Simulation summary

Crystal, Space group, System, Functional, Result
LaY4LuO9, Cm, -, HSE06, calculated Eg^dir 5.539 eV
Sc3CuAl3Sn2, P-62m, -, r²SCAN, ε2^inter(3 eV) 18; ε2^inter(5 eV) 9.5
LiPu(HF2)2F2, P21/c, -, r²SCAN, electron effective mass along a 18 m₀
Hf3TaN, Pm-3m, -, LDA, atomic volume 17 A^3/atom
ZnSiSbAs, I212121, -, PET-MAD-S 1.6 (machine-learned potential), G_VRH 36.69 GPa; E_VRH 91.35 GPa; Voigt-Reuss-Hill Poisson ratio ν_VRH 0.245; longitudinal sound velocity vl (polycrystalline) 4.694 km/s; polycrystalline transverse sound velocity 2.728 km/s; Debye temperature derived from elastic moduli 310.6 K
ScFe10Si2, Immm, -, r²SCAN, partial DOS of Sc 3d states at EF per eV and Sc atom 0.50; partial DOS of Fe 3d states at EF per eV and Fe atom 0.50; partial DOS of Si 3p states at EF per eV and Si atom 0.32
monoclinic PdSe2, -, interstitial Li atom, "the study of a defect (r2SCAN, against HSE06's band edges)", "formation energy of the defect with the Fermi level at mid-gap, under growth conditions that favour it 0.45 eV; interstitial formation energy at mid-gap (elemental reference) -1.60 eV"
CuAl2S4, Fd-3m, -, r²SCAN, sulfur electric field gradient (EFG) asymmetry parameter 0.00; magnitude of the S quadrupole coupling constant 3.80 MHz; highest NQR transition frequency for S 1.90 MHz